| formula | symmetry | case | functional | result | expt. |
|---|---|---|---|---|---|
| TiNbTaN3 | Cm | - | PET-OMAD-S (machine-learned potential) | lowest optical phonon at the zone centre (negative if imaginary) 183.2 cm⁻¹ | - |
| rubidium iodate | R3m, #160 | - | r2SCAN | lowest optical phonon at the zone centre (negative if imaginary) 77.82 cm⁻¹ | - |
| PtCu2 intermetallic | C2/m, #12 | - | SevenNet-0 (machine-learned potential) | lowest optical phonon at the zone centre (negative if imaginary) 81.06 cm⁻¹ | - |
| stannite CdCu2SiTe4 | - | biaxial ε∥ = +1%, (110) plane | PBEsol | lowest optical phonon at the zone centre (negative if imaginary) 42.91 cm⁻¹ | - |
| FeCu7 intermetallic | I4/mmm, #139 | - | HSE06 | lowest optical phonon at the zone centre (negative if imaginary) 115.3 cm⁻¹ | - |
| LiHfIrSn intermetallic | F-43m, #216 | - | r2SCAN+D3(BJ) | lowest optical phonon at the zone centre (negative if imaginary) 153.8 cm⁻¹; mean electronic relative permittivity 14.74; long-wavelength refractive index (mean over directions) 3.839; birefringence (extraordinary less ordinary index) 0.000 | - |
| YHf4Co5 intermetallic | P4/mmm, #123 | - | PBEsol | lowest optical phonon at the zone centre (negative if imaginary) 35.91 cm⁻¹ | - |
| Pb3MgSe3Te | R3m, #160 | in the CdPb3Se3Te lattice | MACE-MPA-0 (machine-learned potential) | lowest optical phonon at the zone centre (negative if imaginary) 30.76 cm⁻¹ | - |
| Be2CdZn2Te5 (beryllium cadmium zinc telluride) | I-4m2, #119 | - | HSEsol | lowest optical phonon at the zone centre (negative if imaginary) 35.89 cm⁻¹ | - |
| Bi2Cu2O2SSe | P4mm, #99 | +2.4% strain along the [001] axis, no transverse cell relaxation | MACE-MPA-0+D3(BJ) (machine-learned potential) | lowest optical phonon at the zone centre (negative if imaginary) 48.48 cm⁻¹ | - |
| cobalt diboride | P6_3/mmc, #194 | - | PBEsol | lowest optical phonon at the zone centre (negative if imaginary) 254.6 cm⁻¹ | - |
| Ca4Au | Pm-3m | - | HSE06 | lowest optical phonon at the zone centre (negative if imaginary) 43.11 cm⁻¹ | - |
| I8BrCl3 | P1 | -2.25% biaxial strain in the (100) plane, other dimensions held | rVV10 | lowest optical phonon at the zone centre (negative if imaginary) 18.79 cm⁻¹ | - |
| chalcopyrite cadmium germanium arsenide | - | - | PBEsol | lowest optical phonon at the zone centre (negative if imaginary) 41.35 cm⁻¹; mean lattice thermal conductivity at 300 K 6.473 W/(m K); lattice thermal conductivity across the c axis at 300 K 6.556 W/(m K); lattice thermal conductivity along the c axis at 300 K 6.307 W/(m K); mean lattice thermal conductivity at 300 K with a single isotope of each element 6.540 W/(m K) | thermal conductivity 4.8 W/(m K) (chalcopyrite, 300 K), thermal conductivity 4.18 W/(m K) (single crystal, in the basal plane), thermal conductivity 4.18 W/(m K) (alternative value 6.69) |
| VTi3C2P2 | P3m1, #156 | - | PET-OMAD-S (machine-learned potential) | lowest optical phonon at the zone centre (negative if imaginary) 167.1 cm⁻¹ | - |
| Pt5Ag intermetallic | Cmmm, #65 | - | PBEsol | lowest optical phonon at the zone centre (negative if imaginary) 101.8 cm⁻¹ | - |